DFT-r2SCAN run on orthorhombic BePtSi (Pnma) finished: ρ_calc = 10.19 g/cm³, formation energy with respect to competing phases = 134 meV per atom, atomization energy per atom = 5.15 eV atom⁻¹, density of states at the Fermi level = 0.25 per eV per atom